r2SCAN meta-GGA run on intermetallic Ti2Rh5Al in Pbam, orthorhombic finished: average volume per atom = 14 Å^3/atom